DFT results

* NiSc7Cl12 (space group No. 148): r²SCAN electron DOS effective mass 3.8 mₑ, Nc at room temperature 1.9e+20 cm^-3, energy separation to the next conduction band of the same spin 0.01 eV, spin splitting between the conduction band edges 0.02 eV, hole eff. mass 12 mₑ, mh* (DOS) 4.4 mₑ
* DyLuCu2O2Se2 (space group P4mm): r²SCAN electron DOS effective mass 0.25 mₑ, Nc at room temperature 3.2e+18 cm^-3, E_CB2 − E_CB1 0.67 eV, hole eff. mass 0.82 mₑ, mh* (DOS) 2.7 mₑ, effective density of states in the valence band at room temperature 1.1e+20 cm^-3
* C6H8Cl2CuN2 (space group C2/m): r2SCAN+rVV10 electron DOS effective mass 14 mₑ, Nc at room temperature 1.3e+21 cm^-3, energy separation to the next conduction band of the same spin 0.00 eV, hole eff. mass 15 mₑ, mh* (DOS) 15 mₑ, effective density of states in the valence band at room temperature 1.4e+21 cm^-3
* LiGaZrCl6 (space group No. 163): r2SCAN+rVV10 electron DOS effective mass 3.0 mₑ, Nc at room temperature 1.3e+20 cm^-3, E_CB2 − E_CB1 0.11 eV, hole eff. mass 0.81 mₑ, mh* (DOS) 0.78 mₑ, effective density of states in the valence band at room temperature 1.7e+19 cm^-3
* Cs2TcF6 (space group No. 164): r²SCAN electron DOS effective mass 30 mₑ, Nc at room temperature 4.2e+21 cm^-3, energy separation to the next conduction band of the same spin 0.00 eV, mh* (DOS) 33 mₑ, effective density of states in the valence band at room temperature 4.8e+21 cm^-3, VB1–VB2 splitting in the spin channel of the VBM 0.00 eV
* HgO2 (space group Pbca): r2SCAN+rVV10 electron DOS effective mass 0.96 mₑ, Nc at room temperature 2.4e+19 cm^-3, E_CB2 − E_CB1 1.65 eV, hole eff. mass 1.1 mₑ, mh* (DOS) 1.4 mₑ, effective density of states in the valence band at room temperature 4.2e+19 cm^-3
* Ba6N3Br2Cl (space group No. 164): r2SCAN+rVV10 electron DOS effective mass 1.4 mₑ, Nc at room temperature 4e+19 cm^-3, E_CB2 − E_CB1 0.05 eV, hole eff. mass 2.2 mₑ, mh* (DOS) 5.0 mₑ, effective density of states in the valence band at room temperature 2.8e+20 cm^-3
* C14H10Cu2N6O (space group Pc): r2SCAN+rVV10 electron DOS effective mass 9.4 mₑ, Nc at room temperature 7.3e+20 cm^-3, E_CB2 − E_CB1 0.00 eV, hole eff. mass 14 mₑ, mh* (DOS) 14 mₑ, effective density of states in the valence band at room temperature 1.3e+21 cm^-3
* TlMgNpCl6 (space group P-31c): r2SCAN+rVV10 electron DOS effective mass 30 mₑ, Nc at room temperature 4.2e+21 cm^-3, energy separation to the next conduction band of the same spin 0.00 eV, mh* (DOS) 24 mₑ, effective density of states in the valence band at room temperature 3e+21 cm^-3, VB1–VB2 splitting in the spin channel of the VBM 0.00 eV
* K2LiTe2 (space group C2/m): r2SCAN+rVV10 electron DOS effective mass 1.3 mₑ, Nc at room temperature 3.8e+19 cm^-3, E_CB2 − E_CB1 1.09 eV, hole eff. mass 1.3 mₑ, mh* (DOS) 1.9 mₑ, effective density of states in the valence band at room temperature 6.8e+19 cm^-3
* HgScCl3 (space group R-3): r2SCAN+rVV10 electron DOS effective mass 11 mₑ, Nc at room temperature 9.1e+20 cm^-3, E_CB2 − E_CB1 0.00 eV, hole eff. mass 0.70 mₑ, mh* (DOS) 1.4 mₑ, effective density of states in the valence band at room temperature 4e+19 cm^-3
* Li2AgBi3Se6 (space group No. 12): r²SCAN electron DOS effective mass 0.26 mₑ, Nc at room temperature 3.3e+18 cm^-3, E_CB2 − E_CB1 0.59 eV, hole eff. mass 0.43 mₑ, mh* (DOS) 1.6 mₑ, effective density of states in the valence band at room temperature 5.3e+19 cm^-3
* RbCu(SeO4)2 (space group C2/m): r²SCAN electron DOS effective mass 9.9 mₑ, Nc at room temperature 7.8e+20 cm^-3, E_CB2 − E_CB1 4.25 eV, hole eff. mass 3.1 mₑ, mh* (DOS) 8.6 mₑ, effective density of states in the valence band at room temperature 6.3e+20 cm^-3
* Ba4Nb2TcO12 (space group No. 160): r²SCAN electron DOS effective mass 8.7 mₑ, Nc at room temperature 6.4e+20 cm^-3, energy separation to the next conduction band of the same spin 0.00 eV, spin splitting between the conduction band edges 0.33 eV, hole eff. mass 8.5 mₑ, mh* (DOS) 7.8 mₑ
* KP3O8 (space group No. 147): r²SCAN electron DOS effective mass 0.63 mₑ, Nc at room temperature 1.2e+19 cm^-3, E_CB2 − E_CB1 1.99 eV, hole eff. mass 3.3 mₑ, mh* (DOS) 5.0 mₑ, effective density of states in the valence band at room temperature 2.8e+20 cm^-3
* Sr12Bi4PN3 (space group Im-3m): r2SCAN+rVV10 electron DOS effective mass 0.56 mₑ, Nc at room temperature 1.1e+19 cm^-3, E_CB2 − E_CB1 0.00 eV, hole eff. mass 0.35 mₑ, mh* (DOS) 0.63 mₑ, effective density of states in the valence band at room temperature 1.2e+19 cm^-3
* La2Co2O7 (space group No. 82): r2SCAN+U electron DOS effective mass 1.3 mₑ, Nc at room temperature 3.8e+19 cm^-3, energy separation to the next conduction band of the same spin 0.46 eV, hole eff. mass 6.0 mₑ, mh* (DOS) 9.4 mₑ, effective density of states in the valence band at room temperature 7.2e+20 cm^-3
* C4H5N3S (space group No. 14): r2SCAN+rVV10 electron DOS effective mass 8.3 mₑ, Nc at room temperature 6e+20 cm^-3, E_CB2 − E_CB1 0.00 eV, hole eff. mass 6.4 mₑ, mh* (DOS) 8.0 mₑ, effective density of states in the valence band at room temperature 5.7e+20 cm^-3
* K2NdAcTe4 (space group No. 10): r2SCAN+rVV10 electron DOS effective mass 0.82 mₑ, Nc at room temperature 1.9e+19 cm^-3, E_CB2 − E_CB1 0.05 eV, hole eff. mass 0.71 mₑ, mh* (DOS) 1.1 mₑ, effective density of states in the valence band at room temperature 3e+19 cm^-3
* C18H12FNO3 (space group No. 2): r2SCAN+rVV10 electron DOS effective mass 8.6 mₑ, Nc at room temperature 6.4e+20 cm^-3, E_CB2 − E_CB1 0.20 eV, hole eff. mass 11 mₑ, mh* (DOS) 7.7 mₑ, effective density of states in the valence band at room temperature 5.3e+20 cm^-3
* Li2ScO2F (space group Pmmn): r²SCAN electron DOS effective mass 3.7 mₑ, Nc at room temperature 1.8e+20 cm^-3, E_CB2 − E_CB1 0.00 eV, hole eff. mass 1.3 mₑ, mh* (DOS) 2.5 mₑ, effective density of states in the valence band at room temperature 1e+20 cm^-3
* sodium triniobate (NaNb3O8) (space group No. 72): r²SCAN electron DOS effective mass 2.8 mₑ, Nc at room temperature 1.2e+20 cm^-3, E_CB2 − E_CB1 0.72 eV, hole eff. mass 1.7 mₑ, mh* (DOS) 6.3 mₑ, effective density of states in the valence band at room temperature 3.9e+20 cm^-3
* Li3Ni3MnO8 (space group No. 2): r2SCAN+U electron DOS effective mass 5.0 mₑ, Nc at room temperature 2.8e+20 cm^-3, energy separation to the next conduction band of the same spin 0.29 eV, hole eff. mass 3.7 mₑ, mh* (DOS) 6.3 mₑ, effective density of states in the valence band at room temperature 4e+20 cm^-3
* Tl2BaCeSe4 (space group No. 10): r2SCAN+rVV10 electron DOS effective mass 12 mₑ, Nc at room temperature 1e+21 cm^-3, E_CB2 − E_CB1 0.01 eV, hole eff. mass 0.71 mₑ, mh* (DOS) 0.78 mₑ, effective density of states in the valence band at room temperature 1.7e+19 cm^-3
* Rb2InGaBr6 (space group No. 225): r2SCAN+rVV10 electron DOS effective mass 0.65 mₑ, Nc at room temperature 1.3e+19 cm^-3, E_CB2 − E_CB1 3.54 eV, hole eff. mass 0.52 mₑ, mh* (DOS) 3.9 mₑ, effective density of states in the valence band at room temperature 1.9e+20 cm^-3
* Tl3OsBr7 (space group No. 1): r2SCAN+rVV10 electron DOS effective mass 3.7 mₑ, Nc at room temperature 1.8e+20 cm^-3, energy separation to the next conduction band of the same spin 0.07 eV, hole eff. mass 5.1 mₑ, mh* (DOS) 6.5 mₑ, effective density of states in the valence band at room temperature 4.2e+20 cm^-3
* K2Ca2IrO6 (space group No. 12): r²SCAN electron DOS effective mass 18 mₑ, Nc at room temperature 1.8e+21 cm^-3, energy separation to the next conduction band of the same spin 0.00 eV, hole eff. mass 12 mₑ, mh* (DOS) 15 mₑ, effective density of states in the valence band at room temperature 1.4e+21 cm^-3
* NaP4N7 (space group No. 15): r²SCAN electron DOS effective mass 1.7 mₑ, Nc at room temperature 5.6e+19 cm^-3, E_CB2 − E_CB1 0.27 eV, hole eff. mass 2.1 mₑ, mh* (DOS) 3.5 mₑ, effective density of states in the valence band at room temperature 1.7e+20 cm^-3
* Ta4Ir5Sb5 (space group I-4): r²SCAN electron DOS effective mass 1.1 mₑ, Nc at room temperature 2.9e+19 cm^-3, E_CB2 − E_CB1 0.42 eV, hole eff. mass 0.93 mₑ, mh* (DOS) 2.6 mₑ, effective density of states in the valence band at room temperature 1e+20 cm^-3
* SnGeTe2 (space group No. 166): r2SCAN+rVV10 electron DOS effective mass 0.89 mₑ, Nc at room temperature 2.1e+19 cm^-3, E_CB2 − E_CB1 0.00 eV, hole eff. mass 0.032 mₑ, mh* (DOS) 0.060 mₑ, effective density of states in the valence band at room temperature 3.6e+17 cm^-3
* BaMgGe (space group No. 194): r²SCAN electron DOS effective mass 0.87 mₑ, Nc at room temperature 2e+19 cm^-3, E_CB2 − E_CB1 0.02 eV, hole eff. mass 0.29 mₑ, mh* (DOS) 0.48 mₑ, effective density of states in the valence band at room temperature 8.2e+18 cm^-3
* Sr2GeO4 (space group P21/c): r²SCAN electron DOS effective mass 0.41 mₑ, Nc at room temperature 6.6e+18 cm^-3, E_CB2 − E_CB1 1.39 eV, hole eff. mass 12 mₑ, mh* (DOS) 17 mₑ, effective density of states in the valence band at room temperature 1.7e+21 cm^-3